Cl6InK2Ti in P-1 | r2SCAN+U+rVV10 | volume of the conventional unit cell (10 atoms): 284.6 Å³
CoFePaO6 in P42nm | r2SCAN+U | cell volume V (Z = 2): 206.8 Å³
BaP2RhRu in I-4m2 | HSEsol | unit cell volume: 191.5 Å³ | number of formula units Z: 2
AgI4In in I-4 | DFT (r2SCAN) | volume of the unit cell (12 atoms): 519.6 Å³ | volume per atom: 43.30 Å³
AlO6SnTa in P2_1 | r2SCAN+rVV10 | conventional cell volume: 381.2 Å³ | number of atoms in the cell: 36
Cu4PdSc in F-43m | DFT-PBEsol | unit-cell volume: 317.3 Å³ | number of formula units Z: 4 | volume per atom: 13.22 Å³
CdZn4S4Te in R3m | Stillinger-Weber (force field) | unit cell volume (hexagonal axes): 678.9 Å³ | number of formula units Z: 3
F6MnNaV in P4_2nm | PBE+U | cell volume: 243.5 Å³ | number of formula units Z: 2